Calculated properties

Formula  Symmetry  Functional  Result
WMo3S5Se3  Cm  PBE+D3(BJ)  volume of the unit cell 437.2 Å³; number of formula units Z 2
NbPt2Se6  P-3m1  rev-vdW-DF2  volume of the unit cell (Z = 1) 194.6 Å³; volume per atom 21.62 Å³
W2MoReS8  Cm  PBE+D3(BJ)  volume of the unit cell 414.1 Å³; number of formula units Z 2
Cs2Li2GeO4  Ibam  r2SCAN meta-GGA  volume of the unit cell 580.3 Å³; number of atoms in the cell 36
NiAgRu6  P2/m  r2SCAN meta-GGA  volume of the unit cell 109.2 Å³; number of atoms in the cell 8; volume per atom 13.66 Å³
Nb4SbSe8  F-43m  PET-MAD-S 1.6 (machine-learned potential)  volume of the unit cell 1227 Å³; number of atoms in the cell 52
CrMoO3F3  R3  r2SCAN+U  volume of the unit cell (hexagonal axes) 307.9 Å³; number of atoms in the cell 24
chalcopyrite ZnGeAs2  -  HSE06 hybrid DFT  volume of the unit cell 363.4 Å³; number of formula units Z 4
Sn4SbTe2S  P2/m  r2SCAN+rVV10  volume of the unit cell (Z = 1) 229.4 Å³; volume per atom 28.67 Å³
Pb4SnS2Se3  R-3m  DFT (PBEsol)  volume of the unit cell (hexagonal axes) 806.6 Å³; number of formula units Z 3
In2Ga5AlN8  P3m1  GFN1-xTB (tight binding)  volume of the unit cell (16 atoms) 221.3 Å³
Cs2LiYI6  Fm-3m  HSE06 hybrid DFT  volume of the unit cell (Z = 4) 1740 Å³